Computed values

Sc2AlN3 (Immm, No. 71) by r²SCAN → cell volume (12 atoms) 125.8 Å³
B1 LuS by r²SCAN+rVV10 → cell volume 153.4 Å³, number of atoms in the cell 8, volume per atom 19.18 Å³
LiSc (P4mm, No. 99) by r²SCAN+D3(BJ) → cell volume 172.0 Å³, number of formula units Z 4
cubic BaTiO3 (Pm-3m, No. 221) by rigid-ion Morse (force field) → cell volume (5 atoms) 64.12 Å³
YTaO4 (C2/c, No. 15) by r²SCAN → cell volume 1052 Å³, number of formula units Z 8
InAlO3 (Cm) by PBE → cell volume (20 atoms) 234.8 Å³
Ga2Al3NP4 (R3m) by PET-MAD-S 1.6 (machine-learned potential) → cell volume (hexagonal axes, Z = 3) 547.3 Å³
SrAgIn (Imm2, No. 44) by r²SCAN+SOC → cell volume (12 atoms) 329.9 Å³
CeCo9Ge4 (I4/mcm, No. 140) by r²SCAN → cell volume (56 atoms) 739.8 Å³
In3Ga3NSb5 (Pmm2, No. 25) by PBEsol → cell volume 283.2 Å³, number of formula units Z 1
CaMgAu2Sn (F222, No. 22) by PBEsol → cell volume 451.5 Å³, number of atoms in the cell 20
BaSrSnO4 (Cmc21, No. 36) by SevenNet-l3i5 (machine-learned potential) → cell volume (Z = 4) 456.5 Å³
A15 Ti3Ir by PBEsol → cell volume 121.7 Å³, number of formula units Z 2
K3CePu2Se6 (C2/m, No. 12) by r²SCAN+rVV10 → cell volume 729.4 Å³, number of atoms in the cell 24
Ga4NAs3 (Pmm2, No. 25) by r²SCAN+SOC → cell volume 155.3 Å³, number of formula units Z 1, volume per atom 19.41 Å³
Au2PdIn (I-4m2) by PBEsol → cell volume 136.4 Å³, number of formula units Z 2
WTaC2 (Pmm2, No. 25) by PBEsol → cell volume 43.10 Å³, number of atoms in the cell 4
AgNaAl2Te4 (I-4, No. 82) by PET-OMat-S (machine-learned potential) → cell volume 531.7 Å³, number of atoms in the cell 16, volume per atom 33.23 Å³
Hf2Ta3VC6 (P-3m1, No. 164) by r²SCAN → cell volume 134.1 Å³, number of atoms in the cell 12
LaYPdTe2S (Cmcm) by r²SCAN → cell volume 620.4 Å³, number of atoms in the cell 24
ordered Cd0.5Zn0.5 (P-6m2, No. 187) by r²SCAN → cell volume 36.32 Å³, number of atoms in the cell 2
Cu6InSn (P-6m2, No. 187) by PBEsol → cell volume (8 atoms) 109.9 Å³
Ba4PdCuZn2 (P-6m2, No. 187) by r²SCAN → cell volume 304.4 Å³, number of formula units Z 1
Pt by SevenNet-l3i5 (machine-learned potential) → cell volume 62.90 Å³, number of atoms in the cell 4